Calculated properties

Gd<sub>2</sub>Sn<sub>2</sub>O<sub>7</sub>(110)/NbFeSb(110) junction
functional: r2SCAN+rVV10
ideal work of separation: 1.36 J/m^2
shortest interfacial contact distance: 1.93 Å
interface dipole Δ: -0.582 eV

CuZr2MoN4 [P1]
functional: r2SCAN
ΔE<sub>f</sub>: -1.13 eV/atom

GaSiO<sub>3</sub> [P-31m, #162]
functional: r2SCAN
electronic dielectric permittivity ε<sub>el</sub> (r2SCAN meta-GGA): 3.30

ZrCo<sub>2</sub>Ga<sub>5</sub> [I4/mmm, #139]
functional: r2SCAN
Co magnetic moment: 0.50 μ_B

C14H14MnN10 [P21/c]
functional: r2SCAN+rVV10
C11: 31.0 GPa
C12: 16.9 GPa
C13: 20.6 GPa
C22: 31.5 GPa
C23: 24.9 GPa
C33: 27.0 GPa

bismuth tungstate [C2/m, #12], under uniaxial strain of -3% in the [010] direction
functional: r2SCAN
a-axis length: 16.44 Å
b lattice parameter: 3.704 Å
cell length c: 8.353 Å
density ρ: 9.325 g cm⁻³
average nearest-neighbour interatomic distance: 2.044 Å
distance from tungsten to the closest atom in its first coordination shell: 1.775 Å
measured: unstrained Bi2WO6 (Pca21): density = 9.5 g/cm³

Zr<sub>4</sub>Cd<sub>2</sub>O [C2/m, #12]
functional: r2SCAN, from the optical spectrum
free-carrier plasma energy: 2.82 eV

TmNiSn [Pnma, #62]
functional: r2SCAN
Im ε<sub>inter</sub> at ħω = 0.5 eV: 34
Im ε<sub>inter</sub> at ħω = 0.75 eV: 18
Im ε<sub>inter</sub> at ħω = 1 eV: 19
Im ε<sub>inter</sub> at ħω = 1.25 eV: 20
Im ε<sub>inter</sub> at ħω = 1.5 eV: 19
Im ε<sub>inter</sub> at ħω = 2 eV: 16

Zr<sub>3</sub>TiS<sub>8</sub> [R-3m, #166]
functional: r2SCAN + SOC
remark: The undoped crystal's own electrons and holes change the coefficient by 10 μV/K or more up to 10¹⁸ per cm³ at 600 K and up to 10¹⁹ at 900 K, and the second set's often at heavier doping and lower temperature too. Those values hang on the gap, and on giving electrons and holes the same relaxation time. r2SCAN usually makes a gap too narrow. HSE06 gives these bands a gap of 1.28 eV
σ/τ (undoped, 600 K): 0.0057 ×10¹⁸ per Ω m s
σ/τ (undoped, 900 K): 0.13 ×10¹⁸ per Ω m s

Ni<sub>3</sub>Rh<sub>4</sub>Si [I4/mmm, #139]
functional: r2SCAN
3d orbital population per Ni atom (occupied states): 8.7
occupied Ni 3d band center relative to the Fermi level: -2.17 eV
4d orbital population per Rh atom (occupied states): 8.4
occupied Rh 4d band center relative to the Fermi level: -3.05 eV
3p orbital population per Si atom (occupied states): 2.7
occupied Si 3p band center relative to the Fermi level: -4.96 eV

Rb<sub>6</sub>Bi<sub>2</sub>SC<sub>4</sub>O<sub>16</sub> [Fd-3, #203]
functional: r2SCAN
density ρ: 4.064 g cm⁻³
average nearest-neighbour interatomic distance: 1.715 Å
a-axis length: 16.06 Å
mean bond length between the Rb site and its 6 nearest neighbours: 2.908 Å

Ba<sub>2</sub>GeSe<sub>4</sub> [Ama2, #40], T/K = 300
functional: r2SCAN+rVV10
lattice thermal conductivity κ<sub>L</sub>: 0.53 W/(m K)
monoisotopic lattice thermal conductivity: 0.55 W/(m K)
lattice thermal conductivity at a grain size of 100 nm: 0.45 W/(m K)
lattice thermal diffusivity: 0.43 mm²/s
ρc_v: 1.24 MJ/(m³ K)
anharmonic linewidth/frequency (heat-capacity-weighted, %): 3.3

LuCoC<sub>2</sub> [Amm2, #38]
functional: RPBE
total magnetic moment per atom: 0.00 Bohr magnetons per atom

Ga4Sb3As [I-42m]
functional: r2SCAN+rVV10 shifted to the HSE06 gap
refractive index perpendicular to the c axis at 589 nm: 4.74
refractive index n<sub>c</sub> at 589 nm: 4.73

Sc<sub>5</sub>Mg<sub>2</sub>Ag<sub>2</sub>Zn [P4/mbm, #127]
functional: r2SCAN
3d orbital population per Sc atom (occupied states): 2.0
occupied Sc 3d band center relative to the Fermi level: -1.29 eV
4d orbital population per Ag atom (occupied states): 9.7
occupied Ag 4d band center relative to the Fermi level: -5.81 eV
3d orbital population per Zn atom (occupied states): 9.9
occupied Zn 3d band center relative to the Fermi level: -7.28 eV

MgZnSnSe<sub>4</sub> [I-4, #82]
functional: r2SCAN + SOC
intrinsic thermopower at 900 K with a scattering rate proportional to the density of states: -894 uV/K

CsTiON [Pca2<sub>1</sub>, #29]
functional: r2SCAN shifted to the HSE06 gap
direct optical absorption onset E<sub>onset</sub> at 1 μm⁻¹: 4.04 eV
computed absorption edge offset above E<sub>g</sub>: 0.43 eV
direct optical absorption onset E<sub>onset</sub> at 10 μm⁻¹: 4.39 eV
α<sub>direct</sub> at λ = 589 nm: 0.00 per μm
ideal PCE at 0.5 μm absorber thickness (direct transitions only): 0.1 %

Ag<sub>2</sub>GeTeS<sub>2</sub> [Imm2, #44], S vacancy, Δμ at the growth limit of lowest defect ΔH<sub>f</sub>
functional: r2SCAN+rVV10 with HSE06 band edges
remark: further charges may be stable
formation energy E<sub>f</sub> of the defect with charge 0 for a Fermi level at the top of the valence band: 1.01 eV

strontium triarsenide [C2/m, #12]
functional: r2SCAN+rVV10
compression modulus: 46 GPa

Zn<sub>4</sub>V<sub>2</sub>O<sub>9</sub> [P-3c1, #165]
functional: r2SCAN
formation energy relative to the convex hull: 62 meV atom⁻¹
cohesive energy E<sub>c</sub>: 4.74 eV/atom
density ρ: 5.58 g cm⁻³

skippenite (Bi<sub>2</sub>TeSe<sub>2</sub>) [R-3m, #166], Bi 4f level, reference: bismuth, in space group 166
functional: r2SCAN
E<sub>B</sub> measured from E<sub>VBM</sub>: 157.49 eV
binding energy shift ΔE<sub>B</sub>: 0.49 eV
core-level binding energy shift due to initial-state effects: 0.27 eV
final-state screening contribution to the chemical shift: 0.22 eV

Tl<sub>4</sub>AtCl<sub>3</sub> [Cmmm, #65]
functional: r2SCAN+rVV10
formation energy relative to the convex hull: 56 meV atom⁻¹
density ρ: 6.70 g cm⁻³
E<sub>form</sub> (SOC): -0.901 eV/atom

YPt<sub>4</sub>In [F-43m, #216], compare: mixture
functional: RPBE
GGA-RPBE atomic volume: 19.00 Å³ per atom
RPBE enthalpy of formation ΔH<sub>f</sub> at 0 K: -0.792 eV/atom

CrMnIr2 [P4/mmm]
functional: PBEsol
electronic mean free path λ at T = 300 K weighted by contribution to the current: 7.5 nm
transport spin polarization P (majority minus minority): 13 %